First-principles data

Crystal & Functional & Remark & Cahill–Pohl κ_min at 300 K [W/m-K] & κ_min (Cahill-Pohl, high-T limit) [W/m-K] & Longitudinal sound velocity [km/s] & S-wave velocity [km/s] \\
\hline
a-Se0.41Ge0.31As0.28 & r²SCAN+rVV10 & a learned potential made the glass; its conductivities tend to be high & 0.34 & 0.34 & 2.67 & 1.47 \\
amorphous Si72La28 oxide & r²SCAN+rVV10 & a learned potential made the glass & 0.87 & 0.95 & 4.76 & 2.71 \\
amorphous aluminum silicon lanthanum oxynitride (Al0.55Si0.3La0.15O1.081N0.38) & r²SCAN+rVV10 & a learned potential made the glass & 1.2 & 1.4 & 6.47 & 3.53 \\
a-Ge0.86Ti0.14Ox & r²SCAN+rVV10 & a learned potential made the glass & 0.70 & 0.74 & 3.83 & 2.26 \\
a-Se0.71Ge0.16Sb0.13 & r²SCAN+rVV10 & a learned potential made the glass; its conductivities tend to be high & 0.25 & 0.25 & 2.17 & 1.15 \\
a-Te0.51As0.25Ge0.24 & r²SCAN+rVV10 & a learned potential made the glass; its conductivities tend to be high & 0.27 & 0.28 & 2.38 & 1.32 \\
amorphous Si75Ba15Al10 oxynitride with 16% N & r²SCAN+rVV10 & a learned potential made the glass; the cells have voids & 1.0 & 1.2 & 5.72 & 3.35 \\
a-Se0.77Ge0.23 & r²SCAN+rVV10 & a learned potential made the glass; its conductivities tend to be high & 0.24 & 0.25 & 2.10 & 1.13 \\
a-Hf0.57Si0.35Mg0.08O1.92 & r²SCAN+rVV10 & a learned potential made the glass & 0.91 & 1.0 & 4.78 & 2.58 \\
a-Al0.72Si0.28O1.64 & r²SCAN+rVV10 & a learned potential made the glass & 1.3 & 1.7 & 7.36 & 4.16 \\
a-Se0.41Te0.25Ge0.24Si0.1 & r²SCAN+rVV10 & a learned potential made the glass; its conductivities tend to be high & 0.26 & 0.27 & 2.29 & 1.27 \\
a-Ge0.35Te0.33Sb0.32 & r²SCAN+rVV10 & a learned potential made the glass; its conductivities tend to be high & 0.31 & 0.32 & 2.64 & 1.47 \\
a-Al0.57Ti0.29Hf0.14O1.71 & r²SCAN+rVV10 & a learned potential made the glass & 1.3 & 1.5 & 6.53 & 3.58 \\
a-B0.76N0.24 (2.393 g/cm3) & r²SCAN+rVV10 & a learned potential made the glass & 1.9 & 3.7 & 12.1 & 7.40 \\
amorphous Zn64Al31In5 oxide & r²SCAN+rVV10 & a learned potential made the glass & 1.0 & 1.2 & 5.67 & 2.82 \\
a-Te0.79Sn0.13Sb0.08 & r²SCAN+rVV10 & a learned potential made the glass; its conductivities tend to be high & 0.23 & 0.24 & 2.24 & 1.18 \\